Calculated properties

Cs$_3$BaMg$_2$F$_9$ in P$\bar{3}$m1 by DFT (r2SCAN) → mean atoms-in-molecules (AIM) basin volume for Cs 31.0 Å3, mean atoms-in-molecules (AIM) basin volume for Ba 22.8 Å3, mean atoms-in-molecules (AIM) basin volume for Mg 4.8 Å3, mean atoms-in-molecules (AIM) basin volume for F 15.1 Å3
strontium arsenide in Pnma by r2SCAN+rVV10 (remark: without LO-TO splitting) → ω$_{max}$(Γ) 192 1/cm
TaNbZn$_2$ in P4/mmm by DFT (r2SCAN) → 5d-projected local density of states at the Fermi level per eV per tantalum atom 0.73, 4d-projected local density of states at the Fermi level per eV per niobium atom 0.66, 3d-projected local density of states at the Fermi level per eV per zinc atom 0.014
Ca$_2$Ni$_4$InSb$_3$ in C222, La at the Ca position (La$_{Ca}$), on 1 of 6 sublattice sites by DFT (r2SCAN) → a-axis lattice constant 6.168 Å, unit-cell edge length b 6.170 Å, cell length c 10.29 Å, average distance from the dopant site to its 16 nearest neighbors 3.358 Å, relative change in volume per atom 0.592 %
Ba$_3$H$_5$I in Cmcm by DFT (r2SCAN) → V/N 22 Å3/atom
La$_2$Co$_3$(001) surface in Cmce, top layer half a plane of Co, then La by DFT (r2SCAN) → E$_{vac}$ − E$_F$ 2.4 eV
FeNbTe$_2$ in P2$_1$/c by r2SCAN+rVV10 → formation enthalpy -0.4 eV per atom
Sc$_5$CuGa$_4$ in P4/mmm by DFT (r2SCAN) → electronic DOS at the Fermi energy 0.56 per eV per atom
CaZn(TeO$_3$)$_2$ in C2/c by r2SCAN+rVV10 → c$_V$(298 K) 0.431 J g⁻¹ K⁻¹
CaYbH$_2$Cl$_2$ in P4mm by r2SCAN shifted to the HSE06 gap → computed absorption threshold measured from the band-gap energy 0.04 eV, photon energy hν at the 10 per micron onset of direct absorption 3.49 eV, direct absorption coefficient at 589 nm 0.00 per μm, ideal solar conversion efficiency of a 0.5 micron thick PV cell without phonon-assisted absorption 9.0 %
KGW in C2/c by DFT (r2SCAN) → total magnetic moment per atom 0.0 μB/atom
AlGe in Pmma by DFT (r2SCAN) → formation enthalpy 0.0 eV per atom
Mg2NiRh5B2 in P4/mbm, dilute O solute on B's site by DFT (r2SCAN) (remark: with a chemical potential of -1.38 eV for the replaced atom) → ΔH$_{sol}$ (elemental solute reference) -0.11 eV
ordered Rb$_{0.25}$Li$_{0.75}$HgBr$_{3}$ in R32 by r2SCAN+rVV10 → computed electronic band gap 2.2 eV
magnesium metavanadate in C2/m by DFT (r2SCAN) → strong-absorption edge at α = 10 × 10⁴ cm⁻¹ 3.417 eV, n at 589 nm 2.325, optical constant k at λ = 589 nm 0.000, n at 193 nm 1.821
CsAcS$_2$ in R$\bar{3}$m by r2SCAN+rVV10 → electric field gradient V$_{zz}$ at Cs -10.9 ×10²¹ V/m², η of the EFG at Cs 0.00, magnitude of the Cs quadrupole coupling constant 0.901 MHz, highest Cs NQR frequency 0.193 MHz, electric field gradient V$_{zz}$ at Ac 15.7 ×10²¹ V/m², η of the EFG at Ac 0.00